DFT results

At the r2SCAN+rVV10 level, amorphous Si₄₆Te₃₉Sn₁₅ (remark: a learned potential made the glass) shows a density of 4.56 g/cm³. At the r2SCAN+rVV10 level, indium(III) selenide (In₂Se₃) (space group P2₁/m) (spin polarization neglected) shows a density of 5.53 g/cm³ and a cohesive energy of 3.34 eV/atom. In the lab, In2Se3 (hexagonal) shows a density of 5.8 g/cm³ (298 K). In the lab, In2Se3 (phase not stated) shows a cohesive energy of 3.05 eV per atom (heats of formation).